DFT results

Pb2Ti3O8 [C2/m], (110) surface, 5.3 Å film; r2SCAN; surface EA 2.74 eV
beta-bismuth iron oxide, (100) surface, 8.3 Å film; HSE06 (remark: not the ground state); surface EA 3.97 eV
Rb2SnAs2 [Ibam], (010) surface, terminated by Rb over As, from the bulk band edges; r2SCAN+rVV10; surface EA 1.73 eV
petedunnite (CaZnSi2O6) [C2/c], (110) surface, terminated by O (out of SiO2) over SiO (out of SiO2) and O, from the bulk band edges; r2SCAN; surface EA 3.19 eV
PbF3 [Fm-3m], (001) surface, 13.5 Å film; r2SCAN; surface EA 6.22 eV
Ba2MgAs2 [Cmc2_1], (010) surface, terminated by Ba over As, from the bulk band edges; r2SCAN+rVV10; surface EA 1.82 eV
CsUVO6 [P21/c], (021) surface, ending in O (out of CsUV2O9) over CsUV2O8 (out of CsUV2O9) and O, from the bulk band edges; HSE06; surface EA 3.71 eV
Rb2LiLa(BO3)2 [P2_1/c], (001) surface, terminated by BO over Rb, from the bulk band edges; r2SCAN; surface EA -0.05 eV
RbYTe2 [P6_3/mmc], (0001) surface, terminated by half a layer of Rb over Te, from the bulk band edges; HSE06 (remark: The ionisation energy lies outside the usual range, so it may be wrong); surface EA -0.08 eV
Si2Se3S [Cm], (100) surface, ending in 2 Se over 2 Si, from the bulk band edges; HSE06; surface EA 3.28 eV
CsNiI3 [P6_3/mmc], (11-20) surface, terminated by half a layer of CsNiI over I, from the bulk band edges; HSE06; surface EA 3.04 eV
Cs3(B12H12)Cl [R-3m], (11-20) surface, terminated by half a layer of Cs over 2 H, from the bulk band edges; r2SCAN; surface EA -0.03 eV
calcium hafnium oxide [R-3], (10-11) surface, 9.1 Å film; PBEsol; surface EA 1.56 eV
CuP15 [P-1], (1-10) surface, terminated by P over P, P, 2 P, P and P, from the bulk band edges; r2SCAN+rVV10; surface EA 4.27 eV
CsRbAuCl [R3m], (11-20) surface, 14.4 Å film; vdW-DF-cx; surface EA 1.44 eV
Li2PdBr6 [P-31m], 2D slab, 1 layer; LDA; surface EA 5.82 eV
Sr14Sn3As12 [R3], (11-20) surface, terminated by As over Sr, from the bulk band edges; HSE06; surface EA 2.43 eV
AuSnF6 [P-1], (010) surface, ending in F over F and F, from the bulk band edges; HSE06; surface EA 6.40 eV
K2Zn(NH2)4 [P-1], (100) surface, ending in 3 H (out of 4 H) over half a plane of N, N, H (out of 4 H) and Zn, from the bulk band edges; HSE06; surface EA 1.58 eV
zirconium trisulphide [P2_1/m], (102) surface, terminated by S over S, Zr, S, S, S and S, from the bulk band edges; HSE06; surface EA 4.44 eV
Bi2SeO6 [Ccce], (110) surface, 8.0 Å film; SCAN+rVV10; surface EA 3.98 eV
zinc fluorogermanate [R-3], (0001) surface, terminated by half a layer of Zn over 3 F, from the bulk band edges; r2SCAN; surface EA 5.45 eV
Ca2CoWO6 [P21/c], (10-1) surface, ending in O over O, from the bulk band edges; HSE06; surface EA 3.28 eV
tellurium(IV) oxide [P-1], (-111) surface, terminated by O over O and TeO2, from the bulk band edges; HSE06; surface EA 2.68 eV